Calculated properties

According to r²SCAN + SOC, ZnCaBaO3 in Cmcm has a r2SCAN E_g w/ SOC of 3.36 eV.
According to GGA-PBEsol, GaAsO4 in I41/amd (remark: doubtful: two programs disagree under PBEsol) has an optical anisotropy Δn (n_e − n_o) of 0.178.